First-principles data

formula	symmetry	method	theoretical band gap [eV]
Co3Se4O10Cl2	C2/m	r2SCAN+rVV10	1.50